{"compound": "Au1 Mn2 Ti3", "space_group": "P4/mmm", "method": "r²SCAN", "density of states at the Fermi level [per eV per atom]": 0.77}